Ag3 N1 O3 Se1 (space group R3c) / hybrid DFT (HSE06) / unit-cell volume (hexagonal axes, 48 atoms): 754.1 Å³